First-principles data

Within DFT (r2SCAN), Ca7Pd3 (space group P63mc, hexagonal) is found to have a perceptual lightness L* of 84, an a* of -2, a color parameter b* of 17 and a C* of 17.